Computed values

Within r2SCAN+U, olivine manganese(II) orthogermanate is found to have a conventional cell volume of 342.4 Å³ and a number of formula units Z of 4.
AlAs3Ga2In3P3 [P31m] was studied in PET-OMAD-S+D3(BJ) (machine-learned potential), where its cell volume equals 280.2 Å³ and its number of formula units Z equals 1.
GaGeInTe3 [Fmm2] was studied in DFT-PBEsol (remark: doubtful: the k-mesh, or the interpolation on it, may be too coarse), where its volume of the unit cell equals 638.9 Å³ and its number of atoms in the cell equals 24.
Within PET-OMAD-S (machine-learned potential), GaLiS4Sn [I-4] is found to have a unit-cell volume of 317.5 Å³, a number of atoms in the cell of 14 and a volume per atom of 22.68 Å³.
Within DFT-r2SCAN, Mg2NPb [P63/mmc] is found to have a unit cell volume (Z = 2) of 140.7 Å³.
Within rev-vdW-DF2, Cu3AgN4C4O4 [P-1] (remark: doubtful) is found to have a unit cell volume of 229.9 Å³ and a number of atoms in the cell of 16.
Within GFN1-xTB (tight binding), NbSe8Zr3 [Pmm2] (remark: doubtful: it relaxed to a cell whose proportions differ from the given one's by over 8%) is found to have a unit cell volume (12 atoms) of 287.2 Å³.
Within DFT-r2SCAN, B10Gd3Ni19 [C2/m] is found to have a cell volume V of 653.4 Å³ and a number of formula units Z of 2.